First-principles data

| Formula | Space group | Theory | Result |
|---|---|---|---|
| Be2SbI | #156 | PBE+D3(BJ) | unit cell volume (Z = 1) 96.30 Å³ |
| TaTiCu6S8 | #115 | r2SCAN | unit cell volume (16 atoms) 329.1 Å³ |
| AgPO3 (silver metaphosphate) | #148 | r2SCAN | unit-cell volume (hexagonal axes) 315.8 Å³; number of formula units Z 6 |
| CoPS (cobalt phosphosulfide) | #14 | r2SCAN | unit cell volume (Z = 4) 161.4 Å³ |
| Hg3SiF6 | #12 | rev-vdW-DF2 | cell volume V (Z = 2) 332.2 Å³ |
| A15 AuV3 | #223 | r2SCAN | volume of the unit cell (Z = 2) 113.4 Å³; volume per atom 14.17 Å³ |
| Ge4SSe3 | Pm | rev-vdW-DF2 | unit cell volume (8 atoms) 183.4 Å³ |
| TiSe2 | P42/nmc | LDA | unit cell volume (Z = 2) 120.9 Å³; volume per atom 20.14 Å³ |
| RuCo2SmB2 | #65 | r2SCAN | unit cell volume (12 atoms) 141.5 Å³ |
| LiAsO3 | C2/c | r2SCAN+D4 | volume of the unit cell (40 atoms) 455.6 Å³; volume per atom 11.39 Å³ |
| MgZnAg2 | Fm-3m | OFR2 | cell volume (16 atoms) 259.0 Å³ |
| RuCoCaGe2 | #119 | MACE-MPA-0 (machine-learned potential) | unit-cell volume (10 atoms) 175.9 Å³; volume per atom 17.59 Å³ |
| ZnAgKS2 | #13 | r2SCAN+D4+SOC | unit cell volume (Z = 2) 237.9 Å³; volume per atom 23.79 Å³ |
| Ta2NiMg2O8 | #15 | r2SCAN+U | unit cell volume 569.4 Å³; number of formula units Z 4; volume per atom 10.95 Å³ |
| SnGeTe2 | R-3m | PBEsol | unit-cell volume (hexagonal axes, 12 atoms) 338.2 Å³ |
| NiCoMo2Ge2 | #26 | PBEsol | unit-cell volume 157.5 Å³; number of formula units Z 2 |